Simulation summary

Compound & Space group & Method & Result \\
\hline
Sc$_2$MgZr$_4$ & #65 & r²SCAN & abs(C$_Q$) for Mg 5.29 MHz; highest-frequency Mg NQR line 1.59 MHz \\
CsSr$_2$As & #166 & r2SCAN+rVV10 & net magnetization 0.3 μB per atom \\
BaPb2Cl6 & P-31m & r2SCAN+rVV10 & E above hull 102 meV/atom; cohesive energy 3.70 eV per atom; D$_{calc}$ 4.14 g/cm3; SOC-corrected formation energy -1.813 eV per atom \\
Ti$_4$MnRh$_5$ & #123 & r²SCAN & 3d orbital population per Ti atom (occupied states) 2.7; occupied Ti 3d band centre relative to E$_F$ -2.95 eV; 3d orbital population per Mn atom (occupied states) 5.5; occupied Mn 3d band centre relative to E$_F$ -3.26 eV; 4d orbital population per Rh atom (occupied states) 8.3; occupied Rh 4d band centre relative to E$_F$ -3.55 eV \\